First-principles data

MS0 gives Ga4HgP4Se in R3m, No. 160 a cell volume V (hexagonal axes) of 653.0 Å³ and a number of atoms in the cell of 30.

r2SCAN meta-GGA gives KLi2CrH6 in Pnnm a cell volume V of 212.0 Å³ and a number of atoms in the cell of 20.

r2SCAN meta-GGA predicts that K2SeO3 in P-3, No. 147 has a cell volume V (Z = 2) of 226.7 Å³.

DFT-LDA predicts that Al2InYN4 in C2/m, No. 12 has a cell volume V (16 atoms) of 170.7 Å³.

GGA-PBEsol gives LiO2 in Fm-3m a cell volume V (12 atoms) of 94.35 Å³.

GGA-PBEsol predicts that Cu2TaTi in Pmmm, No. 47 has a cell volume V of 56.44 Å³ and a number of atoms in the cell of 4.

r2SCAN meta-GGA gives B2 AlPt in Pm-3m, No. 221 a cell volume V of 28.82 Å³, a number of formula units Z of 1 and a volume per atom of 14.41 Å³.

BKS (force field) gives silica in Cc, No. 9 (remark: doubtful: it relaxed to a cell whose proportions differ from the given one's by over 8%) a cell volume V of 350.6 Å³ and a number of atoms in the cell of 24.